Formula; Space group; Theory; Remark; Magnetic moment [μB/formula unit]
cubic KNaMnH6; F-43m; r2SCAN; another spin order may be lower; 3.00
cubic Cu3HfTe4; P-43m; r2SCAN; -; 0.00